First-principles data

[DFT-r2SCAN] FeNiP [P-62m, No. 189]: cell volume = 101.2 Å³, number of formula units Z = 3, volume per atom = 11.25 Å³